{"compound": "Ru3Si7", "space_group": "Im-3m", "system": "(211) surface", "method": "GGA-PBEsol", "work function Φ [eV]": 4.70}
{"compound": "PdHfSb(010) slab", "space_group": "Pnma, orthorhombic", "system": "8.7 Å film", "method": "BLYP", "work function Φ [eV]": 3.58}
{"compound": "In5Rh2(001) slab", "space_group": "C2/m, monoclinic", "system": "14.3 Å film", "method": "HSE", "work function Φ [eV]": 3.93}
{"compound": "PdRhNaSb(112) slab", "space_group": "P4/nmm, tetragonal", "method": "GGA-PBEsol", "work function Φ [eV]": 3.30}
{"compound": "LaCuNiGe2", "space_group": "I-4m2", "system": "(100) surface, 8.3 Å film", "method": "r²SCAN", "work function Φ [eV]": 3.87}
{"compound": "CuZr4O2(001) slab", "space_group": "Cmcm, orthorhombic", "system": "top layer O, then Zr", "method": "r²SCAN", "work function Φ [eV]": 2.91}
{"compound": "RhGa6", "space_group": "Ccce", "system": "(101) surface", "method": "r²SCAN", "work function Φ [eV]": 4.37}
{"compound": "Zr3HfN(100) slab", "space_group": "Pmn2_1, orthorhombic", "system": "top layer HfZrN, then 2 Zr", "method": "r²SCAN", "work function Φ [eV]": 3.11}